1. Zr$_{5}$AgPb$_{3}$ (P6$_{3}$/mcm): r²SCAN volume 22.4 Å3/atom
2. HfOBr2 (R3m), at 0.5 GPa: rev-vdW-DF2 volume 20.4 Å3/atom